Simulation summary

Formula; Space group; System; experiment; Method; Remark; Result
SrGaSiH; P3m1, #156; (0001) biaxial strain, ε = +1%; -; DFT-PBEsol; -; "c33 63.06 GPa; c44 44.05 GPa; strain energy 1.873 meV per atom; mean biaxial stress (tension positive) 1.755 GPa; VRH Poisson's ratio 0.168; longitudinal wave speed cL in a polycrystal 5.112 km s⁻¹"
BaGeCl4; P21, #4; -; -; vdW-DF-cx; -; energy relative to competing phases 3 meV per atom
cubic inverse perovskite Ba3SbN; -; -; -; hybrid DFT (HSE06); -; computed energy band gap 0.49 eV
Rh-Pt-Ru-Al compound RhPtRuAl3; P4mm, #99; -; -; DFT-PBEsol; -; "c33 376.9 GPa; c44 110.2 GPa; unscreened plasma energy averaged over polarisation directions 4.312 eV; basal-plane Drude plasma energy ħω_p 4.559 eV; Drude ħω_p (c-axis component) 3.768 eV; ρ × λ (directional average) 20.05 10⁻¹⁶ Ω m²"
Bi3SbTe6; -; neutral Bi vacancy (site 1 of 3) in a sheet, 20-atom cell; -; DFT (r2SCAN); doubtful; "net spin magnetization integrated over the cell 0.333 Bohr magnetons; maximum local spin moment 0.080 Bohr magnetons"
BeSiO3; P4122; -; -; DFT (r2SCAN); -; V/N 11.7 Å^3/atom
ferric oxide (Fe2O3); C2, #5; -; Fe2O3 (α (hematite), R-3c): density = 5.26 g/cm³; r2SCAN+U; -; D_calc 4.86 g cm⁻³
U5C2OS2; R3m, #160; -; -; DFT (r2SCAN); the magnetic order is undecided; magnetic moment 0.70 μ_B/atom
Na5H(OH)4; C2, #5; -; -; DFT (r2SCAN); -; magnetic moment 0.00 μ_B/atom
cesium barium hydride (CsBaH3); P4/mbm, #127; -; -; r2SCAN+rVV10; -; magnetic moment 0.00 μ_B/atom
titanium dioxide (TiO2); P-3m1, #164; -; -; DFT (r2SCAN); -; magnetic moment 0.00 μ_B/atom
ytterbium rhodium hydride (YbRhH3); Pm-3m, #221; U: 5, valence: 2; -; r2SCAN+U, with Yb²⁺ and U = 5 eV; -; energy gap Eg including the 4f states at the r2SCAN+U level 0.00 eV
potassium platinum fluoride (KPtF3); Pm-3m, #221; -; -; DFT (r2SCAN); -; E_f -1.78 eV atom⁻¹
Na5LiSi2O7; P1; -; -; DFT (r2SCAN); -; "D_calc 2.65 g cm⁻³; energy relative to competing phases 34 meV per atom"
strontium gallium selenide (Sr3Ga2Se6); C2/c, #15; -; -; r2SCAN+rVV10; -; V/N 27.6 Å^3/atom
La3PSe3; Pm-3m, #221; -; -; evGW0 from r2SCAN; -; minimum vertical QP gap in eigenvalue-only self-consistent GW with fixed W (evGW0) 1.42 eV
Ta-Mn-Ir compound TaMn6Ir6; Cmmm, #65; -; -; DFT (r2SCAN); -; ferromagnetic stabilization energy relative to the lowest competing magnetic order -384 meV per magnetic atom
Hf-Ag-In compound HfAg2In; Fm-3m, #225; -; -; PET-OMAD-S (machine-learned potential); without LO-TO splitting; highest phonon wavenumber at q = 0 (without LO–TO splitting) 141 cm⁻¹
gamma-MnO(OH); P21/c; -; formation enthalpy = -577 kJ/mol (monoclinic, 298 K); r2SCAN+U; -; E_f -1.67 eV atom⁻¹
AlAg; Pmma; 1 + 1 superlattice; -; WC; -; computed energy band gap 0.00 eV
lead(II) oxide (PbO); Pmn21, #31; nanosheet, N = 4 layers; -; vdW-DF2; -; cleaving energy 0.28 J m-2
C; Fd-3m; -; Poisson's ratio = 0.07 (diamond, 298 K), Knoop hardness = 7000 kgf/mm² (diamond, 298 K), longitudinal speed of sound = 18000 m/s (diamond), transverse speed of sound = 12.8 km/s (diamond), Debye temperature = 2230 K (diamond, limit as T approaches 0 K); DFT-PBE; -; "VRH Poisson's ratio 0.071; theoretical Vickers hardness (Hv, empirical model) 78.52 GPa; longitudinal wave speed cL in a polycrystal 17.93 km s⁻¹; S-wave velocity of the polycrystalline material 12.18 km s⁻¹; θD from elastic constants 2215 K"
cesium palladium arsenide (Cs2PdAs2); Cmcm, #63; -; -; r2SCAN, of the electrons alone, at long wavelengths; -; "birefringence Δn 0.657; optical refractive index 2.645"
Zr2CuSb3; P-4m2; -; -; r2SCAN+rVV10; -; "⟨σ_abs⟩/V over the 700–1350 nm band for a small sphere in H₂O 5.6 μm² per μm³; ⟨σ_abs⟩/V over the 400–700 nm band for a small sphere in H₂O 12.8 μm² per μm³"